{"formula": "MgZnS2", "sg": "Cm", "xc": "r²SCAN", "remark": "signs depend on the cell's orientation", "e11 [C/m2]": 0.24, "e12 [C/m2]": -0.08, "e13 [C/m2]": -0.15, "e15 [C/m2]": 0.10, "e24 [C/m2]": -0.24, "e26 [C/m2]": -0.10}
{"formula": "Rb7Si2O7(NO3)", "sg": "R3", "xc": "HSE", "calculated energy gap [eV]": 1.58}
{"formula": "YSc6Se8", "sg": "Fm-3m", "xc": "r²SCAN", "abs. cross section per particle volume (small sphere in water, 400–700 nm) [μm²/μm³]": 10, "abs. cross section per particle volume (small sphere in water, 700–1350 nm) [μm²/μm³]": 30}
{"formula": "Y2ScVO6", "sg": "R3", "xc": "r²SCAN + spin-orbit coupling", "V orbital moment for magnetization along the b axis [μB]": -0.036}
{"formula": "crystalline Hf3ZrN4 electrode on amorphous Al2O3, with 2 O/nm² at the interface", "xc": "r²SCAN with HSE06 band edges", "remark": "a learned potential made the glass; doubtful", "p-type Schottky barrier height [eV]": 4.783}
{"formula": "Sr2CoInO5", "sg": "Cmc2_1", "xc": "r²SCAN+U", "slope of Eg versus pressure [meV/GPa]": -6.8, "calculated band-gap deformation potential dE_g/d ln V [eV]": 0.59, "calculated change in the smallest direct energy gap per unit volumetric strain [eV]": 0.26, "log-log slope of magnetic moment versus volume": 0.06, "K [GPa]": 87.8}
{"formula": "Cu2B2SeS3", "sg": "C2", "xc": "r²SCAN", "magnetization M [μB/atom]": 0.00}
{"formula": "CeOs4P12", "sg": "Im-3", "xc": "GGA-PBE", "magnetization M [μB/atom]": 0.00}
{"formula": "Pa2GeAs3", "sg": "P-4m2", "xc": "r²SCAN", "bare intraband plasma frequency ħω_p [eV]": 3.54, "minimum unscreened plasma energy over polarizations [eV]": 1.86, "lowest plasmon energy [eV]": 17.55, "solar-weighted absorptance of an optically thick sample [%]": 48, "luminous transmittance of a 10 nm thick film [%]": 19, "hyperbolic bandwidth [eV]": 0.00}
{"formula": "La4BiTe7", "sg": "P-4m2", "xc": "r²SCAN+rVV10", "La 5d partial density of states at the Fermi level per eV per La atom": 0.10, "La 4f partial density of states at the Fermi level per eV per La atom": 0.041, "Bi 6s partial density of states at the Fermi level per eV per Bi atom": 0.016, "Bi 6p partial density of states at the Fermi level per eV per Bi atom": 0.43, "Te 5s partial density of states at the Fermi level per eV per Te atom": 0.011, "Te 5p partial density of states at the Fermi level per eV per Te atom": 0.13}
{"formula": "F-43m CdS(111)A on P-421m AgYTe2(101)", "xc": "r²SCAN+rVV10 with HSE06 band edges", "valence band offset of CdS with respect to AgYTe2 [eV]": -1.48, "conduction band offset of CdS with respect to AgYTe2 [eV]": -0.80}
{"formula": "Zr2TiRu5B2", "sg": "P4/mbm", "xc": "r²SCAN", "imaginary part of the interband dielectric function at 0.5 eV": 30, "imaginary part of the interband dielectric function at 0.75 eV": 34, "imaginary part of the interband dielectric function at 1 eV": 22, "imaginary part of the interband dielectric function at 1.25 eV": 20, "imaginary part of the interband dielectric function at 1.5 eV": 18, "imaginary part of the interband dielectric function at 2 eV": 24}